## Bi6 O12 Os1 [R-3, No. 148]
rev-vdW-DF2 results
unit-cell volume (hexagonal axes, Z = 3): 861.5 Å³